DFT results

elpasolite Rb2NaCoF6, (110) facet, film thickness 6.1 Å by PBE+U → largest single-site spin moment (m_max) 3.290 Bohr magnetons
cubic Mo4GaSe8 by LAK → largest single-site spin moment (m_max) 0.251 Bohr magnetons
Cs2Sb2Ni2O7 (P-3m1) by r2SCAN → largest single-site spin moment (m_max) 1.850 Bohr magnetons
HfTi2VO8 (Cmmm) by PBEsol → largest single-site spin moment (m_max) 0.864 Bohr magnetons
La3FeO6 (R3) by PBEsol → largest single-site spin moment (m_max) 3.959 Bohr magnetons
MnFeIn4O8 (F-43m), (001) in-plane biaxial strain of +1% by PBEsol (remark: not the ground state) → largest single-site spin moment (m_max) 4.392 Bohr magnetons, strain energy 1.307 meV/atom, average in-plane stress (tensile positive) 1.730 GPa
BaEuO2 (P4/mmm) by PBE+D4+U → largest single-site spin moment (m_max) 6.728 Bohr magnetons
BaSrO2 (P4/mmm), Cs substituting for Ba, 1 in 8 by PBE → largest single-site spin moment (m_max) 0.131 Bohr magnetons
Rb2LiMoF6 (Fm-3m), lattice parameters set to Cs2LiMoF6 values by PBE → largest single-site spin moment (m_max) 1.692 Bohr magnetons
HfVN2 (R3m) by HSE06 (remark: doubtful: differences from other cells or methods may come from unequal k-meshes, smearings or other settings) → largest single-site spin moment (m_max) 1.311 Bohr magnetons
VFeBi (F-43m), on the lattice of VFeSb by PBEsol → largest single-site spin moment (m_max) 0.000 Bohr magnetons
titanous chloride (TiCl3), 2D form by PBE → largest single-site spin moment (m_max) 0.753 Bohr magnetons